formula & symmetry & functional & remark & highest-frequency Γ mode without LO–TO splitting [cm^-1] \\
\hline
Mo$_2$TaVC$_4$ & No. 166 & MACE-MPA-0 (machine-learned potential) & without LO-TO splitting & 621 \\